HgNiO2 (R-3m), temperature: 300 by Boltzmann equation in PET-OMat, on a structure that the potential relaxed and DFT didn't → share of the lattice thermal conductivity that is tunnelling between modes at 300 K by the Boltzmann equation in a learned potential 0.66 %, share of the heat-carrying phonons' scattering that is by four-phonon collisions at 300 K by the Boltzmann equation in a learned potential 7.6 %, free path beyond which half of the heat is carried at 300 K by the Boltzmann equation in a learned potential 69.6 nm, lattice thermal conductivity along a at 300 K by the Boltzmann equation in a learned potential 13.99 W/(m K), lattice thermal conductivity along b at 300 K by the Boltzmann equation in a learned potential 13.99 W/(m K), lattice thermal conductivity along c at 300 K by the Boltzmann equation in a learned potential 28.27 W/(m K)
Mg₂TaN₃ (Cmc2₁), temperature: 300 by Boltzmann equation in PET-MAD, on a structure that the potential relaxed and DFT didn't → share of the lattice thermal conductivity that is tunnelling between modes at 300 K by the Boltzmann equation in a learned potential 0.51 %, share of the heat-carrying phonons' scattering that is by four-phonon collisions at 300 K by the Boltzmann equation in a learned potential 2.4 %, free path beyond which half of the heat is carried at 300 K by the Boltzmann equation in a learned potential 192.9 nm, lattice thermal conductivity along a at 300 K by the Boltzmann equation in a learned potential 29.91 W/(m K), lattice thermal conductivity along b at 300 K by the Boltzmann equation in a learned potential 32.69 W/(m K), lattice thermal conductivity along c at 300 K by the Boltzmann equation in a learned potential 37.75 W/(m K)
CsCdZnSnP3 (Ama2), temperature: 300 by Boltzmann equation in PET-MAD, on a structure that the potential relaxed and DFT didn't → share of the lattice thermal conductivity that is tunnelling between modes at 300 K by the Boltzmann equation in a learned potential 3.08 %, share of the heat-carrying phonons' scattering that is by four-phonon collisions at 300 K by the Boltzmann equation in a learned potential 22.2 %, free path beyond which half of the heat is carried at 300 K by the Boltzmann equation in a learned potential 95.9 nm, lattice thermal conductivity along a at 300 K by the Boltzmann equation in a learned potential 3.61 W/(m K), lattice thermal conductivity along b at 300 K by the Boltzmann equation in a learned potential 4.34 W/(m K), lattice thermal conductivity along c at 300 K by the Boltzmann equation in a learned potential 4.39 W/(m K)